Simulation summary

Q: What does HISS give for ordered Sn$_{0.5}$Si$_{0.125}$Ge$_{0.375}$ in R3m, rhombohedral?
A: The calculated band gap is 0.00 eV.

Q: What does r²SCAN give for a MnSrGe(001) slab in P4/nmm, tetragonal (outermost layer Sr, subsurface Ge)?
A: The tensile surface stress averaged over directions is 1.1 N/m.

Task: estimate the r²SCAN result for Ba2NdRuO6 in C2/m (at 300 K).
Answer: lattice thermal conductivity 2.1 W/(m K), isotopically pure lattice thermal conductivity 2.1 W/(m K), lattice thermal conductivity in 100 nm grains 1.9 W/(m K), lattice thermal diffusivity 0.93 mm²/s, isochoric heat capacity 2.25 MJ/(m³ K) and heat capacity weighted anharmonic linewidth percent of frequency 3.4

Q: What does r²SCAN give for Na2Tl3RuO6 in C2/m?
A: The nearest neighbours (Ru–O) is 1.93 Å, the nearest neighbours (Na–O) is 2.37 Å and the nearest neighbours (Tl–O) is 2.43 Å.

Q: What does r²SCAN give for Ru$_2$MoV$_3$ in Cmmm, orthorhombic?
A: The states at the Fermi level per eV per atom of its element (V 3d) is 1.10, the states at the Fermi level per eV per atom of its element (Mo 4d) is 0.18 and the states at the Fermi level per eV per atom of its element (Ru 4d) is 0.43.

Q: What does r²SCAN give for CuInS2 in Pmc21?
A: The density is 4.74 g/cm³, the energy above competing phases is 5 meV/atom and the cohesive energy is 3.69 eV/atom.
In the lab, CuInS2 (chalcopyrite, I-42d) shows a density of 4.71 g/cm³.

Q: What does r²SCAN give for Au$_4$PdLa in P-6m2, hexagonal?
A: The bulk modulus is 127 GPa.

Q: What does HISS give for ordered SnSe$_{0.75}$Te$_{0.25}$ in R-3m, rhombohedral (+1.5% biaxial strain in (0001), no Poisson relaxation)?
A: The calculated band gap is 0.00 eV.

Task: estimate the MACE-MPA-0 (machine-learned potential) result for a Ga$_3$P$_2$As(010) slab in Cc, monoclinic (11.7 Å thick film).
Answer: surface energy 0.66 J/m²

Task: estimate the r²SCAN result for MnAuAsO in P4/nmm.
Answer: plasma frequency 3.24 eV, rms Fermi velocity 4.22 ×10⁵ m/s, resistivity times mean free path 21.2 ×10⁻¹⁶ Ω m², lowest plasma frequency 0.35 eV, highest plasma frequency 3.96 eV and resistivity times mean free path along best axis 14.2 ×10⁻¹⁶ Ω m²

Task: estimate the LDA result for Ca$_4$TeSeF$_4$ in Cmmm, orthorhombic (remark: doubtful).
Answer: mean electron mass 1.50 electron masses

Q: What does r²SCAN give for ordered HgSn$_{0.5}$Si$_{0.5}$As$_2$ in I-4, tetragonal?
A: The transmittance of daylight through a film 10 nm thick is 32 %, the plasmonic quality −ε1/ε2 at 633 nm is 0.00, the reflectance at 633 nm is 44 %, the contrast of the reflectance between polarisations at 633 nm is 5 points and the redness a* less yellowness b* is 5.3.

Q: What does r2SCAN+rVV10 give for 53.7Ta$_2$O$_5$·31.5Bi$_2$O$_3$·14.8TiO$_2$ glass (remark: a learned potential made the glass; this method failed its lab check; its conductivities tend to be low)?
A: The Allen-Feldman thermal conductivity at 300 K is 0.593 W/(m K) and the thermal diffusivity at 300 K is 0.275 mm²/s.

Task: estimate the r²SCAN result for GaZn$_5$Ba$_6$ in Cmmm, orthorhombic.
Answer: states at the Fermi level 0.65 per eV per atom

Q: What does r²SCAN give for La$_3$Ca$_2$Ge$_3$ in P6$_3$/mcm, hexagonal?
A: The density is 5.05 g/cm³, the energy above competing phases is 0 meV/atom and the states at Fermi level is 0.11 per eV per atom.

Task: estimate the r2SCAN+U result for PaMn$_2$O$_6$ in I4/mmm, tetragonal.
Answer: colour CIELAB (L*) 53, colour CIELAB (a*) -1, colour CIELAB (b*) 1 and colour CIELAB (C*) 1

Task: estimate the r2SCAN+U shifted to the HSE06 gap result for LaVF5 in C2/c.
Answer: onset of direct absorption at 1 per μm 3.58 eV, calculated onset above band gap 0.20 eV, onset of direct absorption at 10 per μm 3.91 eV, direct absorption at 589 nm 0.00 per μm and efficiency of an ideal solar cell 0.5 μm thick by direct absorption 1.1 %

Q: What does MS2 give for CdHg3TeSe3 in Cm?
A: The calculated band gap is 0.00 eV.

Q: What does r2SCAN shifted to the HSE06 gap give for CaRa$_3$F$_8$ in I4/mmm, tetragonal?
A: The refractive index at long wavelengths is 1.52, the electronic permittivity is 2.32, the refractive index at 589 nm is 1.53, the birefringence at long wavelengths is 0.000, the birefringence at 589 nm is 0.000 and the Abbe number is 92.

Q: What does r²SCAN give for a CuDyGe(10-10) slab in P6$_3$mc, hexagonal (outermost layer CuGe, subsurface 2 Dy)?
A: The tensile surface stress averaged over directions is 0.8 N/m.

Task: estimate the r²SCAN result for BiLuO$_3$ in R3c, rhombohedral (calculated at 300 K).
Answer: lattice thermal conductivity within one 100 nm grain (a) 2.5 W/(m K), lattice thermal conductivity within one 100 nm grain (b) 2.5 W/(m K) and lattice thermal conductivity within one 100 nm grain (c) 2.3 W/(m K)

Task: estimate the r²SCAN result for Zr4VMn6Si in P-3m1.
Answer: energy of formation -0.28 eV per atom

Q: What does r2SCAN with HSE06 band edges give for antisite S on the F sublattice (S$_\text{F}$) in HfKS$_2$F in P2$_1$/m, monoclinic (remark: further charges may be stable)?
A: The transition level above valence band (+3/+1) is 0.19 eV, the transition level below conduction band (+3/+1) is 2.56 eV, the transition level above valence band (+1/-1) is 1.68 eV and the transition level below conduction band (+1/-1) is 1.07 eV.

Q: What does r2SCAN+U give for PaFeTlO$_5$ in P-1, triclinic?
A: The mean electron mass is 1.90 electron masses.

Task: estimate the PBEsol on HSE06 bands with spin–orbit coupling result for holes in scheelite SrWO4 in I41/a (remark: The power factor isn't converged with the carriers' mesh of wavevectors; At their thermal speed the carriers would travel less than 0.5 nm between collisions, so transport in bands, which the calculation assumes, doesn't hold).
Answer: conductivity mass at 300 K (a) 2.8 m_e and conductivity mass at 300 K (c) 10 m_e

Q: What does r2SCAN+U give for LaMnAl11O19 in P63mc?
A: The distance to the next valence band of its spin is 0.00 eV.

Q: What does r²SCAN give for Sn$_6$Ca in R-3m, rhombohedral?
A: The bulk modulus is 41 GPa.

Q: What does r2SCAN+rVV10 with HSE06 band edges give for Pm-3m RuAl(111) on I41/a CaMoO4(001) (remark: this method failed a lab check: a barrier's change between two metals on one substrate)?
A: The electron barrier is 0.419 eV and the hole barrier is 4.40 eV.

Q: What does r²SCAN give for Ga$_2$BaO$_4$ in Ama2, orthorhombic?
A: The electron Frohlich coupling is 3.02, the electron polaron binding is 118 meV, the electron polaron mass is 0.72 m_e, the hole Frohlich coupling is 7.32 and the mean longitudinal polar phonon is 37 meV.

Task: estimate the r²SCAN result for α-Mg$_2$C$_3$.
Answer: energy above hull 59 meV/atom, cohesive energy 5.19 eV/atom and density 2.24 g/cm³
Experimentally, it has a density of 2.21 g/cm³ (X-ray density).

Q: What does r2SCAN+rVV10 give for Ga$_2$Sr$_3$As$_4$ in C2/m, monoclinic (remark: elastically unstable)?
A: The elastic constant (C44) is 1.2 GPa, the elastic constant (C55) is 14.3 GPa, the elastic constant (C66) is 31.7 GPa, the elastic constant (C15) is 9.2 GPa, the elastic constant (C25) is 14.5 GPa and the elastic constant (C35) is 13.0 GPa.

Q: What does r2SCAN+rVV10 give for Ce$_3$Rb$_4$SbSe$_8$ in R-3m, rhombohedral?
A: The field gradient Vzz (Sb) is -3.23 ×10²¹ V/m², the field gradient's asymmetry (Sb) is 0.00, the quadrupole coupling size (Sb) is 42.5 MHz and the highest NQR line (Sb) is 12.7 MHz.